HSE06 gives tetragonal AgCdSn (I4mm) a lowest q = 0 optical phonon frequency ν_opt (minus sign if imaginary) of 25.15 1/cm.
PET-MAD-S 1.6 (machine-learned potential) predicts that orthorhombic Cs2GeP2 (Ibam) ((100) biaxial strain, ε = -3.6%) has a lowest q = 0 optical phonon frequency ν_opt (minus sign if imaginary) of 46.41 1/cm.
SevenNet-0 (machine-learned potential) predicts that monoclinic Cd2MgO3SZn (Pm) (under uniaxial strain of +0.8% in the [010] direction) has a lowest q = 0 optical phonon frequency ν_opt (minus sign if imaginary) of 59.73 1/cm.
LDA predicts that trigonal CGe4Si (P3m1) has a lowest q = 0 optical phonon frequency ν_opt (minus sign if imaginary) of 67.82 1/cm.